Simulation summary

With r2SCAN, we obtain for V2Mg2CuO8 [P21/c, no. 14] (600 K) a lattice thermal conductivity of 3.5 W/(m K), an isotopically pure lattice thermal conductivity of 3.6 W/(m K), a lattice thermal conductivity in 100 nm grains of 2.8 W/(m K), a lattice thermal diffusivity of 1.0 mm²/s, an isochoric heat capacity of 3.40 MJ/(m³ K) and a heat capacity weighted anharmonic linewidth percent of frequency of 3.7.
With r2SCAN+U, we obtain for CrVO4-type iron(III) vanadate (300 K) a lattice thermal conductivity of 11 W/(m K), an isotopically pure lattice thermal conductivity of 11 W/(m K), a lattice thermal conductivity in 100 nm grains of 6.8 W/(m K), a lattice thermal diffusivity of 4.2 mm²/s, an isochoric heat capacity of 2.54 MJ/(m³ K) and a heat capacity weighted anharmonic linewidth percent of frequency of 1.8.
Calculations on Ca2BiTaO6 [Cmc21] (at 300 K) with r2SCAN yield a lattice thermal conductivity of 1.1 W/(m K), an isotopically pure lattice thermal conductivity of 1.1 W/(m K), a lattice thermal conductivity in 100 nm grains of 1.0 W/(m K), a lattice thermal diffusivity of 0.53 mm²/s, an isochoric heat capacity of 2.16 MJ/(m³ K) and a heat capacity weighted anharmonic linewidth percent of frequency of 7.6.
With r2SCAN+rVV10, we obtain for K2B2Se7 [C2/c, no. 15] (600 K) a lattice thermal conductivity of 0.53 W/(m K), an isotopically pure lattice thermal conductivity of 0.54 W/(m K), a lattice thermal conductivity in 100 nm grains of 0.48 W/(m K), a lattice thermal diffusivity of 0.34 mm²/s, an isochoric heat capacity of 1.55 MJ/(m³ K) and a heat capacity weighted anharmonic linewidth percent of frequency of 6.2.
With r2SCAN, we obtain for SrBaSiO4 [P212121, no. 19] (300 K) a lattice thermal conductivity (a) of 1.5 W/(m K), a lattice thermal conductivity (b) of 1.8 W/(m K) and a lattice thermal conductivity (c) of 1.5 W/(m K).
With r2SCAN, we obtain for Pd4Ca3Ge4 [Immm, no. 71] (300 K) (remark: metallic, and in good metals electrons carry most of the heat; the lattice part leaves out scattering by electrons, so may be too high) a lattice thermal conductivity (a) of 1.4 W/(m K), a lattice thermal conductivity (b) of 2.2 W/(m K) and a lattice thermal conductivity (c) of 1.8 W/(m K).
Calculations on BaMn2P4O14 [P-1, no. 2] (300 K) with r2SCAN+U yield a lattice thermal conductivity (a) of 3.5 W/(m K), a lattice thermal conductivity (b) of 3.5 W/(m K) and a lattice thermal conductivity (c) of 2.1 W/(m K).
With r2SCAN+rVV10, we obtain for Fe2K3Se4 [Pnma, no. 62] (300 K) a lattice thermal conductivity (a) of 0.62 W/(m K), a lattice thermal conductivity (b) of 0.86 W/(m K) and a lattice thermal conductivity (c) of 0.61 W/(m K).
With r2SCAN+rVV10, we obtain for InLaS3 [P21/m, no. 11] (300 K) a lattice thermal conductivity of 2.7 W/(m K), an isotopically pure lattice thermal conductivity of 2.7 W/(m K), a lattice thermal conductivity in 100 nm grains of 1.9 W/(m K), a lattice thermal diffusivity of 1.8 mm²/s, an isochoric heat capacity of 1.47 MJ/(m³ K) and a heat capacity weighted anharmonic linewidth percent of frequency of 2.9.
With r2SCAN, we obtain for IrSiTe [P21/c] (at 300 K) a lattice thermal conductivity (a) of 24 W/(m K), a lattice thermal conductivity (b) of 30 W/(m K) and a lattice thermal conductivity (c) of 29 W/(m K).
With r2SCAN+U, we obtain for Bi2AlCrO6 [R3] (at 300 K) a lattice thermal conductivity (a) of 4.3 W/(m K), a lattice thermal conductivity (b) of 4.3 W/(m K) and a lattice thermal conductivity (c) of 4.8 W/(m K).
Calculations on SnAl2BaS6 [C2/c, no. 15] (600 K) with r2SCAN+rVV10 yield a lattice thermal conductivity (a) of 0.99 W/(m K), a lattice thermal conductivity (b) of 0.94 W/(m K) and a lattice thermal conductivity (c) of 1.3 W/(m K).